DFT results

r²SCAN+rVV10 gives 121Sb Mössbauer spectroscopy of Mn1 Sb1 Se3 (space group Pnma) an isomer shift against InSb (Sb) of -5.57 mm/s, a quadrupole coupling (Sb) of 6.48 mm/s, a field gradient Vzz (Sb) of -14.8 ×10²¹ V/m² and a field gradient's asymmetry (Sb) of 0.20. r²SCAN+rVV10 predicts that 121Sb Mössbauer spectroscopy of Ca1 Cs2 In1 Sb2 (space group Ibam) has an isomer shift against InSb (Sb) of 0.48 mm/s, a quadrupole coupling (Sb) of -9.43 mm/s, a field gradient Vzz (Sb) of 21.5 ×10²¹ V/m² and a field gradient's asymmetry (Sb) of 0.95. r²SCAN gives 121Sb Mössbauer spectroscopy of Pd5 Sb1 Te1 (space group P4/mmm) an isomer shift against InSb (Sb) of 1.41 mm/s, a quadrupole coupling (Sb) of 1.78 mm/s, a field gradient Vzz (Sb) of -4.05 ×10²¹ V/m² and a field gradient's asymmetry (Sb) of 0.00. r²SCAN gives 121Sb Mössbauer spectroscopy of Ca1 Pt5 Sb2 (space group Immm) an isomer shift against InSb (Sb) of 2.14 mm/s, a quadrupole coupling (Sb) of -6.95 mm/s, a field gradient Vzz (Sb) of 15.8 ×10²¹ V/m² and a field gradient's asymmetry (Sb) of 0.21. r²SCAN gives 121Sb Mössbauer spectroscopy of Cu2 Sb2 Sr1 (space group I4/mmm) an isomer shift against InSb (Sb) of 0.60 mm/s, a quadrupole coupling (Sb) of -11.17 mm/s, a field gradient Vzz (Sb) of 25.5 ×10²¹ V/m² and a field gradient's asymmetry (Sb) of 0.00.